DFT results

1. triclinic C$_{13}$H$_{11}$Cl$_2$NO$_2$S [P$\bar{1}$]: r2SCAN+rVV10 distance to the next valence band 0.07 eV
2. La5YIn6 [Immm]: r²SCAN (remark: metallic, and in good metals electrons carry most of the heat) bulk over shear modulus 2.44, longitudinal sound speed 3.47 km/s, transverse sound speed 1.79 km/s, mean sound speed 2.00 km/s, Debye temperature 191 K, minimum lattice thermal conductivity 0.40 W/(m K)
3. trigonal HfWS$_2$Te$_2$ [P3m1]: BEEF-vdW density of states within about 0.2 eV of the Fermi level 0.379 states/eV per atom
4. orthorhombic La$_3$Y$_3$Zn$_3$AlGa$_2$ [Imm2]: MACE-MPA-0 (machine-learned potential) energy of formation -0.44 eV/atom
5. tetragonal NbW$_6$Al [P4/mmm], +2.4% equibiaxial strain in (001): CHGNet 0.3.0 (machine-learned potential) energy relative to the unstrained cell 7.625 meV/atom, mean in-plane stress, positive in tension 3.215 GPa
6. monoclinic ScCrMnC$_2$ [C2/m]: r²SCAN states at the Fermi level 0.31 per eV per atom
7. monoclinic Au$_2$InSnBi [C2/m]: HSE06 calculated band gap 0.00 eV
8. tetragonal TaO$_2$ (100)/tetragonal ZnSnSb$_2$ (110) interface: r2SCAN+rVV10 shortest distance across 2.19 Å, interface dipole 0.00 eV